Simulation summary

orthorhombic PtNiSi₂ (platinum nickel silicide) [Pmc2₁, no. 26] | PET-OMat-S (machine-learned potential) | unit cell volume: 109.6 Å³ | number of formula units Z: 2 | volume per atom: 13.70 Å³
tetragonal CoLuBN [P4/nmm, no. 129] | r2SCAN meta-GGA | unit cell volume (8 atoms): 85.11 Å³ | volume per atom: 10.64 Å³
tetragonal RbScF₄ (rubidium scandium fluoride) [P4/mmm, no. 123] | r²SCAN+rVV10 | unit cell volume: 106.1 Å³ | number of formula units Z: 1 | volume per atom: 17.68 Å³
cubic ScN | DFT-LDA | unit cell volume (Z = 4): 86.84 Å³
FeTaF6 [Fm-3m] | CHGNet 0.3.0 (machine-learned potential) | unit cell volume (Z = 4): 547.8 Å³
thortveitite-type Mg₂As₂O₇ | SevenNet-0 (machine-learned potential) | unit cell volume: 270.7 Å³ | number of atoms in the cell: 22
orthorhombic Cs₂CaMgBi₂ intermetallic [Pccm, no. 49] | r²SCAN+rVV10 | unit cell volume: 491.4 Å³ | number of atoms in the cell: 12 | volume per atom: 40.95 Å³
face-centered cubic Ru | DFT (PBEsol) | unit cell volume: 53.17 Å³ | number of atoms in the cell: 4